Simulation summary

r2SCAN gives AlLu in Pbcm a mean Lu Bader volume of 17.8 Å^3 and a mean Al Bader volume of 25.7 Å^3.
r2SCAN predicts that Pb₃Se₂O₆Cl₂ in C2/c has a mean Pb Bader volume of 21.8 Å^3, a mean Se Bader volume of 15.9 Å^3, a mean Cl Bader volume of 31.1 Å^3 and a mean O Bader volume of 14.7 Å^3.
r2SCAN gives Nb₄SiBi₂ in I4/mcm a mean Nb Bader volume of 16.5 Å^3, a mean Si Bader volume of 15.1 Å^3 and a mean Bi Bader volume of 29.4 Å^3.
r2SCAN predicts that SnInNi₄Ba₂ in P-3m1 has a mean Ba Bader volume of 29.9 Å^3, a mean Ni Bader volume of 18.6 Å^3, a mean In Bader volume of 25.1 Å^3 and a mean Sn Bader volume of 27.4 Å^3.
r²SCAN+rVV10 gives C₁₈H₄₈Ge₅ in R3 a mean Ge Bader volume of 16.5 Å^3, a mean C Bader volume of 11.3 Å^3 and a mean H Bader volume of 7.3 Å^3.
r2SCAN predicts that SrLaGa in Pnma has a mean Sr Bader volume of 23.5 Å^3, a mean La Bader volume of 29.8 Å^3 and a mean Ga Bader volume of 45.6 Å^3.
r2SCAN predicts that Zn₃NiTi₂ in P6/mmm has a mean Ti Bader volume of 11.1 Å^3, a mean Ni Bader volume of 15.7 Å^3 and a mean Zn Bader volume of 15.7 Å^3.
r²SCAN+rVV10 gives C7H6Cl2OS in P212121 a mean C Bader volume of 10.7 Å^3, a mean H Bader volume of 6.2 Å^3, a mean O Bader volume of 17.8 Å^3, a mean S Bader volume of 15.5 Å^3 and a mean Cl Bader volume of 30.3 Å^3.
r²SCAN+rVV10 gives C₂₁H₁₄F₂OS in P2₁ a mean C Bader volume of 10.5 Å^3, a mean H Bader volume of 6.2 Å^3, a mean O Bader volume of 14.6 Å^3, a mean S Bader volume of 26.7 Å^3 and a mean F Bader volume of 16.6 Å^3.
r²SCAN+rVV10 gives Zn₂PI in I-42d a mean Zn Bader volume of 16.4 Å^3, a mean P Bader volume of 27.1 Å^3 and a mean I Bader volume of 41.0 Å^3.
r2SCAN predicts that Zn₆Sr₅ in Cmmm has a mean Sr Bader volume of 24.0 Å^3 and a mean Zn Bader volume of 34.4 Å^3.
r²SCAN+rVV10 gives C₂₄H₂₂N₄O₈S₂ in P-1 a mean C Bader volume of 10.0 Å^3, a mean H Bader volume of 4.9 Å^3, a mean O Bader volume of 18.9 Å^3, a mean N Bader volume of 14.1 Å^3 and a mean S Bader volume of 5.8 Å^3.
r2SCAN predicts that LiErO2 in P21/c has a mean Li Bader volume of 3.4 Å^3, a mean Er Bader volume of 12.8 Å^3 and a mean O Bader volume of 16.8 Å^3.
r²SCAN+rVV10 gives Rb2K3US6 in C2/m a mean Rb Bader volume of 27.9 Å^3, a mean K Bader volume of 22.8 Å^3, a mean U Bader volume of 17.4 Å^3 and a mean S Bader volume of 36.9 Å^3.
r2SCAN predicts that Ta3Mn2Fe in P4/mmm has a mean Ta Bader volume of 14.5 Å^3, a mean Mn Bader volume of 13.7 Å^3 and a mean Fe Bader volume of 14.0 Å^3.
r2SCAN predicts that AgRuLa₃ in P-1 has a mean La Bader volume of 27.7 Å^3, a mean Ru Bader volume of 28.3 Å^3 and a mean Ag Bader volume of 34.8 Å^3.
r²SCAN+rVV10 predicts that HfCl4 in C2/c has a mean Hf Bader volume of 11.7 Å^3 and a mean Cl Bader volume of 30.5 Å^3.
r2SCAN gives Rh₃Th in Pm-3m a mean Th Bader volume of 17.8 Å^3 and a mean Rh Bader volume of 17.1 Å^3.
r2SCAN gives Cu₂YGe₂ in I4/mmm a mean Y Bader volume of 15.7 Å^3, a mean Cu Bader volume of 14.2 Å^3 and a mean Ge Bader volume of 19.7 Å^3.
r²SCAN+rVV10 predicts that NpBiLiS₄ in Imma has a mean Li Bader volume of 4.2 Å^3, a mean Bi Bader volume of 21.6 Å^3, a mean Np Bader volume of 19.1 Å^3 and a mean S Bader volume of 33.4 Å^3.
r2SCAN predicts that GaNiTm in Pnma has a mean Tm Bader volume of 15.3 Å^3, a mean Ni Bader volume of 17.7 Å^3 and a mean Ga Bader volume of 18.1 Å^3.
r²SCAN+rVV10 gives ScOI in C2/m a mean Sc Bader volume of 9.6 Å^3, a mean O Bader volume of 12.8 Å^3 and a mean I Bader volume of 44.4 Å^3.
r²SCAN+U+rVV10 predicts that humboldtine (FeC₂O₄·2H₂O) has a mean Fe Bader volume of 10.1 Å^3, a mean H Bader volume of 1.6 Å^3, a mean C Bader volume of 5.0 Å^3 and a mean O Bader volume of 15.3 Å^3.
r2SCAN predicts that GaAuBa in P-6m2 has a mean Ba Bader volume of 27.8 Å^3, a mean Au Bader volume of 32.4 Å^3 and a mean Ga Bader volume of 24.7 Å^3.